First-principles data

- zinc-blende ZnPo: r²SCAN+rVV10 average vibrational frequency of the zinc atoms 133 cm⁻¹, average vibrational frequency of the polonium atoms 82 cm⁻¹
- trigonal ordered Hg0.8Cd0.2S (P3m1): r²SCAN+rVV10 heat of formation -0.31 eV per atom
- monoclinic Sr2AgPuO6 (C2/m): r²SCAN+U distance to the convex hull 59 meV/atom, ρ 6.88 g/cm³
- Au deposited on CdZnTe2(110): r²SCAN interfacial energy per unit area (γ_int) 0.64 J/m2
- cubic Ni3TiTe4 (P-43m): r²SCAN imaginary part of the dielectric constant due to interband transitions at 3 eV 10, imaginary part of the dielectric constant due to interband transitions at 5 eV 8.0
- Hf3NbN (Pm-3m): r²SCAN mean Hf Bader volume 16.8 Å³, mean Nb Bader volume 26.0 Å³, mean N Bader volume 11.5 Å³
- tetragonal FeIr4Al5 (P4/mmm): r²SCAN stiffness matrix element C11 438 GPa, stiffness matrix element C12 141 GPa, stiffness matrix element C13 148 GPa, stiffness matrix element C33 434 GPa, stiffness matrix element C44 147 GPa, stiffness matrix element C66 149 GPa
- tetragonal Ti4Nb3Bi (P4/mmm): r²SCAN Fermi-level density of states g(E_F) in the presence of SOC 0.74 per eV per atom
- trigonal ordered K1.5Na0.5PO3F (P-3m1), neutral F-site vacancy (V(F)), 42-atom cell, chemical potentials of the pure elements: r²SCAN+D3(BJ) E_f 5.59 eV
- CdNi2AsO6 (P1): r²SCAN+U first-neighbor distance r(As–O) 1.79 Å, first-neighbor distance r(Ni–O) 1.87 Å, first-neighbor distance r(Cd–O) 2.15 Å
- TaVCo2Sn2 (Pm): r²SCAN heat of formation -0.16 eV per atom
- rhombohedral Zn5Al3 (R-3m): r²SCAN Zn 3d partial density of states at the Fermi level per eV per Zn atom 0.011, Al 3p partial density of states at the Fermi level per eV per Al atom 0.26
- trigonal BaMg2Sb2 (P-3m1), interstitial Ba (Ba(i)), in the growth environment that most promotes this defect: r²SCAN+rVV10 with HSE06 band edges (remark: further charges may be stable) formation energy in the +2 charge state with the Fermi level at the valence band maximum 0.27 eV, formation energy in the +1 charge state with the Fermi level at the valence band maximum 1.54 eV, formation energy in the 0 charge state with the Fermi level at the valence band maximum 2.88 eV
- ZnAu2F8 (P21/c): r²SCAN shifted to the HSE06 gap refractive index n along [010] at λ = 589 nm 1.57, index of refraction at 50° to the a-axis for a wavelength of 589 nm 1.80, refractive index (589 nm, 30° from c) 1.83
- Rb2Zn3F8 (C2/m): HSE computed band gap 6.55 eV
- hexagonal SrO (P63/mmc), P63/mmc starting geometry: TM heat of formation -2.72 eV per atom [observed: SrO (NaCl type, Fm-3m): formation enthalpy = -592 kJ/mol, or -3.068 eV/atom (298 K)]
- tetragonal MnRh2Ir (I4/mmm): r²SCAN imaginary part of the dielectric constant due to interband transitions at 3 eV 23, imaginary part of the dielectric constant due to interband transitions at 5 eV 6.0
- cubic NaLuPd6O8 (Pm-3), isolated Al solute atom: r²SCAN (remark: it replaces Pd) enthalpy of solution at saturation 2.29 eV, ΔV -4.0 Å³ per solute atom
- monoclinic Cu2SiS3 (Cc): r²SCAN+SOC (remark: The undoped crystal's own electrons and holes change the coefficient by 10 μV/K or more up to 10¹⁹ per cm³ at 900 K, and the second set's often at heavier doping and lower temperature too. Those values hang on the gap, and on giving electrons and holes the same relaxation time. r2SCAN usually makes a gap too narrow. HSE06 gives these bands a gap of 1.75 eV) intrinsic S at T = 600 K (DOS scattering model) -100 μV/K, intrinsic S at T = 900 K (DOS scattering model) -216 μV/K
- SrPb2SnTe3S (Pm): HSE computed band gap 1.11 eV
- monoclinic Cu3PSe3S (Cm): r²SCAN cell volume per atom 19.6 A^3/atom
- Zr3Se4Te2, 2D sheet: LDA electron work function 5.28 eV
- trigonal NiInGaF6 (P312), (11-22)-oriented surface, outermost layer F, subsurface NiInGaF4: r²SCAN+U vertical relaxation of surface fluorine (negative towards the centre of the slab) 0.12 Å
- tetragonal LuMnNO (P4/mmm): r²SCAN+rVV10 (remark: not the ground state) cell volume per atom 12.1 A^3/atom